According to r²SCAN with HSE06 band edges, the Vac_Ga defect in tetragonal silver thiogallate (remark: further charges may be stable) has a charge-state transition level (2+/+) referenced to the VBM of 0.01 eV, a charge-state transition level (2+/+) under the CBM of 2.24 eV, a charge-state transition level (-/2-) referenced to the VBM of 1.14 eV and a charge-state transition level (-/2-) under the CBM of 1.11 eV.

At the r²SCAN with HSE06 band edges level, the B_Si defect in Al2MgN4Si (I-42m, no. 121) (remark: further charges may be stable) shows a charge-state transition level (0/-) referenced to the VBM of 1.73 eV and a charge-state transition level (0/-) under the CBM of 2.75 eV.

According to hybrid DFT (HSE06), the As_Si defect in a-HfSiO (atomic ratio Hf:Si:O = 16.7:16.7:66.7) (averaged over sites) (remark: this method failed its lab check; a learned potential made the glass) has a charge-state transition level (+/0) referenced to the VBM of 3.68 eV, a charge-state transition level (+/0) under the CBM of 2.26 eV, a charge-state transition level (0/-) referenced to the VBM of 1.93 eV, a charge-state transition level (0/-) under the CBM of 4.01 eV, a charge-state transition level (+/-) referenced to the VBM of 2.81 eV and a charge-state transition level (+/-) under the CBM of 3.13 eV.

At the r²SCAN with HSE06 band edges level, Cl on O's site in alpha-Sr3(PO4)2 (R-3m) (site 6c at 0 0 0.33) shows a charge-state transition level (+/-) referenced to the VBM of 4.73 eV and a charge-state transition level (+/-) under the CBM of 2.71 eV.

According to hybrid DFT (HSE06), Se on Al's site in Al2Se3 (Cc) (site 4a at 0.03 0.25 0.5) has a charge-state transition level (3+/+) referenced to the VBM of 0.29 eV, a charge-state transition level (3+/+) under the CBM of 2.68 eV, a charge-state transition level (+/0) referenced to the VBM of 0.60 eV, a charge-state transition level (+/0) under the CBM of 2.37 eV, a charge-state transition level (0/-) referenced to the VBM of 0.78 eV and a charge-state transition level (0/-) under the CBM of 2.19 eV.

At the r²SCAN with HSE06 band edges level, the P_S defect in cobalt sulfarsenide (CoAsS) (Pmn2_1, no. 31) shows a charge-state transition level (0/-) referenced to the VBM of 0.01 eV and a charge-state transition level (0/-) under the CBM of 0.80 eV.

At the hybrid DFT (HSE06) level, interstitial Li in PtO2 (P63mc) (remark: further charges may be stable) shows a charge-state transition level (+/0) referenced to the VBM of 2.56 eV and a charge-state transition level (+/0) under the CBM of 0.48 eV.

According to DD-RSH-CAM, Cs vacancy in CsTmZnSe3 (Cmcm) (remark: further charges may be stable; 4f levels left out) has a charge-state transition level (0/-) referenced to the VBM of 0.20 eV and a charge-state transition level (0/-) under the CBM of 3.46 eV.

At the r²SCAN+rVV10 with HSE06 band edges level, the H_i defect in Br9RbTi2 (P2/c, no. 13) shows a charge-state transition level (+/0) referenced to the VBM of 1.87 eV, a charge-state transition level (+/0) under the CBM of 0.83 eV, a charge-state transition level (0/-) referenced to the VBM of 2.11 eV and a charge-state transition level (0/-) under the CBM of 0.58 eV.

According to r²SCAN with HSE06 band edges, interstitial Ni in 2H-BaNiO3 (P63/mmc) has a charge-state transition level (2+/+) referenced to the VBM of 1.48 eV, a charge-state transition level (2+/+) under the CBM of 1.77 eV, a charge-state transition level (-/2-) referenced to the VBM of 2.67 eV and a charge-state transition level (-/2-) under the CBM of 0.58 eV.

According to r²SCAN+rVV10 with HSE06 band edges, the Zn_Te defect in zincblende zinc telluride has a charge-state transition level (-/2-) referenced to the VBM of 1.88 eV and a charge-state transition level (-/2-) under the CBM of 0.44 eV.

At the hybrid DFT (HSE06) level, the Ca_Hf–Ca_Hf complex in monoclinic hafnia (remark: the host may rearrange around Ca_Hf–Ca_Hf(0); the host may rearrange around Ca_Hf–Ca_Hf(-1)) shows a charge-state transition level (0/-) referenced to the VBM of 0.78 eV and a charge-state transition level (0/-) under the CBM of 4.90 eV.

According to DD-RSH-CAM, the Mg_Y defect in orthorhombic yttrium orthoaluminate (remark: further charges may be stable) has a charge-state transition level (+/-) referenced to the VBM of 1.86 eV and a charge-state transition level (+/-) under the CBM of 7.08 eV.

According to hybrid DFT (HSE06), the O_N–Hf_Al complex in wurtzite aluminum nitride has a charge-state transition level (-/2-) referenced to the VBM of 5.26 eV and a charge-state transition level (-/2-) under the CBM of 0.34 eV.

At the hybrid DFT (HSE06) level, the Al_Ti defect in pyrochlore thulium titanate (remark: further charges may be stable; 4f levels left out) shows a charge-state transition level (2+/-) referenced to the VBM of 1.04 eV and a charge-state transition level (2+/-) under the CBM of 3.37 eV.

At the r²SCAN with HSE06 band edges level, the Nd_Sr defect in As6O24SrZr4 (R-3, no. 148) (remark: 4f levels left out) shows a charge-state transition level (+/-) referenced to the VBM of 3.98 eV and a charge-state transition level (+/-) under the CBM of 2.43 eV.